- Pd₆In₂H (palladium indium hydride) [Fm-3m]: r²SCAN mean atoms-in-molecules (AIM) charge on Pd -0.27 e, mean atoms-in-molecules (AIM) charge on In 0.85 e, mean atoms-in-molecules (AIM) charge on H -0.09 e
- Co₃(SeO₃)₃·H₂O [P-1]: r2SCAN+U mean atoms-in-molecules (AIM) charge on Co 1.46 e, mean atoms-in-molecules (AIM) charge on H 0.65 e, mean atoms-in-molecules (AIM) charge on Se 2.05 e, mean atoms-in-molecules (AIM) charge on O -1.18 e
- Hf3InC [Cmcm]: r²SCAN mean atoms-in-molecules (AIM) charge on Hf 1.30 e, mean atoms-in-molecules (AIM) charge on In -1.56 e, mean atoms-in-molecules (AIM) charge on C -2.36 e
- intermetallic Nb₄CoRu₅ [C2/m]: r²SCAN mean atoms-in-molecules (AIM) charge on Nb 1.23 e, mean atoms-in-molecules (AIM) charge on Co -0.32 e, mean atoms-in-molecules (AIM) charge on Ru -0.92 e